Simulation summary

[r2SCAN] amorphous Ti–Zr–Co (59 at.% Ti, 24 at.% Zr and 17 at.% Co) (remark: a learned potential made the glass): harmonic vibrational heat capacity per unit mass at 100 K = 0.263 J/g·K, harmonic vibrational heat capacity per unit mass at 150 K = 0.332 J/g·K, harmonic vibrational heat capacity per unit mass at 200 K = 0.364 J/g·K, harmonic vibrational heat capacity per unit mass at 250 K = 0.381 J/g·K, harmonic vibrational heat capacity per unit mass at 300 K = 0.391 J/g·K, harmonic vibrational heat capacity per unit mass at 400 K = 0.401 J/g·K
[r2SCAN] amorphous W–Si–N (36 at.% W, 14 at.% Si and 50 at.% N) (remark: a learned potential made the glass): harmonic vibrational heat capacity per unit mass at 100 K = 0.104 J/g·K, harmonic vibrational heat capacity per unit mass at 150 K = 0.149 J/g·K, harmonic vibrational heat capacity per unit mass at 200 K = 0.186 J/g·K, harmonic vibrational heat capacity per unit mass at 250 K = 0.214 J/g·K, harmonic vibrational heat capacity per unit mass at 300 K = 0.236 J/g·K, harmonic vibrational heat capacity per unit mass at 400 K = 0.265 J/g·K